Crystal, Space group, System, Method, Calculated smallest direct gap [eV], Energy relative to the unstrained cell [meV/atom], "Mean in-plane stress, positive in tension [GPa]"
PtSrO3, Imma, under biaxial strain of +2% in the (100) plane, HISS, 2.246, 11.43, 7.390